## Zn5I2O12 (Pn-3)
r²SCAN results
total magnetic moment per atom: 0.00 μB/atom